{"compound": "HfBeZn", "space_group": "P6̄m2, #187", "method": "r2SCAN meta-GGA", "total magnetic moment per atom [μB/atom]": 0.0}
{"compound": "CaZrTaN₃", "space_group": "P3m1, #156", "method": "r2SCAN meta-GGA", "E_form [eV per atom]": -1.6}
{"compound": "CsAu₃Te₂", "space_group": "P6₃/mmc, #194", "method": "r2SCAN meta-GGA", "cell volume per atom [Å3/atom]": 40}
{"compound": "Rb2Ni3S4", "space_group": "Fmmm", "method": "r2SCAN meta-GGA", "ρ [g/cm3]": 3.92, "cohesive energy (E_coh) [eV per atom]": 3.91}
{"compound": "Ba impurity in a 8 nm Ga₁₈In₁₈N₃₆ layer", "method": "HSE06 multiphonon and radiative capture coefficients in Shockley-Read-Hall statistics", "log10 of the nonradiative SRH lifetime [s]": -9.55}
{"compound": "Rb2PtZn", "space_group": "P-3m1", "method": "r2SCAN+rVV10", "calculated E_g [eV]": 0.0}
{"compound": "WReO₆", "space_group": "P4/mmm, #123", "method": "PET-OMAD-S (machine-learned potential)", "frequency of the lowest Γ-point optical mode (negative values denote imaginary frequencies) [cm-1]": 54.24}
{"compound": "TaMo", "space_group": "P4/nmm, #129", "system": "in the WMo lattice", "method": "r2SCAN meta-GGA", "ρ(300 K) [uOhm cm]": 5}
{"compound": "Sb2InP3", "space_group": "P-6m2", "system": "(11-20) surface, 9.2 Å film", "method": "PBE+D3(BJ)", "calculated E_g [eV]": 0.0}
{"compound": "ScCoRhGa₄", "space_group": "P4/mmm, #123", "method": "r2SCAN meta-GGA", "ρ [g/cm3]": 7.65, "signed distance to the hull of all other phases (positive above) [meV per atom]": 37, "cohesive energy (E_coh) [eV per atom]": 4.20, "D(E_F) [per eV per atom]": 0.41}
{"compound": "C15 ZrMo₂", "space_group": "Fd3̄m, #227", "system": "under biaxial strain of +2.4% in the (001) plane, other dimensions fixed", "method": "GGA-PBEsol", "DOS within ~0.2 eV of E_F [states/eV per atom]": 0.572, "directionally averaged bare plasma frequency [eV]": 4.876, "ab-plane unscreened plasma frequency [eV]": 4.907, "ħω_p,c [eV]": 4.814, "ρ_0λ averaged over transport directions [10⁻¹⁶ Ω m²]": 12.14, "ab-plane ρ × λ [10⁻¹⁶ Ω m²]": 12.04}
{"compound": "antifluorite Li₂Se", "method": "HSE06@PBE", "calculated E_g [eV]": 3.8}